[DFT (LDA)] GeN₈PbSi₄ (#82) (remark: doubtful: it includes the strain energy of another functional's geometry): E_form = -0.79 eV/atom
[DFT (r2SCAN)] Mg₂S₄Zr (#63): distance to the convex hull = 67 meV atom⁻¹, energy of cohesion = 4.65 eV/atom, volumetric mass density = 3.38 g/cm^3